DFT (r2SCAN) run on zinc-blende ZnS (F-43m), self-trapped electron (remark: no self-trapped carrier was found) finished: polaron self-trapping energy = 0.00 eV